First-principles data

tetragonal Co4Ga in #87; DFT-LDA; orbital magnetic moment μ_L of the most magnetic species: 0.057 μ_B; isotropic Poisson ratio (VRH): 0.329; polycrystalline longitudinal sound velocity: 6.052 km/s; polycrystalline shear wave velocity: 3.058 km/s; Debye temperature Θ_D from the average sound velocity: 466.9 K
orthorhombic ordered Mg0.5Cd0.5Se in #38, in the MgCdTe2 lattice; DFT (r2SCAN); incompressibility: 12 GPa
GeF4 in I-43m; r2SCAN+rVV10; W_ad on Ag(111) (r²SCAN+rVV10): 0.22 J/m2; wetting ratio W_ad/2γ with Ag(111) (r²SCAN+rVV10): 0.09
Cu2HgSnTe2Se2 in Fmm2; MACE-MPA-0 (machine-learned potential); isotropic shear modulus μ (Hill approximation): 15.03 GPa; VRH Young's modulus: 40.46 GPa; highest Gamma-point phonon wavenumber of the calculated cell: 182.9 1/cm; energy relative to the composition-weighted average of Cu2HgSnTe4 and Cu2HgSnSe4 in their I-42m forms: 9.041 meV per atom; isotropic Poisson ratio (VRH): 0.346; polycrystalline longitudinal sound velocity: 3.192 km/s
rhombohedral GdAl3(BO3)4 in #155; DFT (r2SCAN); C11: 411 GPa; C12: 212 GPa; C13: 101 GPa; C33: 268 GPa; C44: 75.0 GPa; C14: 24.3 GPa
orthorhombic ThNI in #62; hybrid DFT (HSE06); calculated band gap E_g: 3.84 eV
rhombohedral ErHCl in #166; r2SCAN+rVV10; √⟨u_c²⟩ of Er at 298 K: 0.097 Å; 298 K rms displacement ⟨u_⊥c²⟩^(1/2) of erbium atoms: 0.080 Å; √⟨u_c²⟩ of H at 298 K: 0.149 Å; 298 K rms displacement ⟨u_⊥c²⟩^(1/2) of hydrogen atoms: 0.138 Å; √⟨u_c²⟩ of Cl at 298 K: 0.100 Å; 298 K rms displacement ⟨u_⊥c²⟩^(1/2) of chlorine atoms: 0.103 Å
trigonal ZrMo2O8 in #164, neutral missing Mo atom, Mo-rich; r2SCAN+rVV10; formation enthalpy: 11.85 eV